{"formula": "YNi₂CuGa₄", "sg": "R3̄m", "xc": "r2SCAN meta-GGA", "plasma frequency ωp [eV]": 5.24, "root mean square (RMS) electron velocity on the Fermi surface [×10⁵ m/s]": 6.08, "ρλ [×10⁻¹⁶ Ω m²]": 11.5, "plasma frequency along the direction where it is lowest [eV]": 3.56, "max. plasma freq. [eV]": 5.90, "ρλ along the most favorable axis [×10⁻¹⁶ Ω m²]": 9.45}